r2SCAN+U run on CrRuO4 [I41md] finished: spin polarization at E_F = 100 %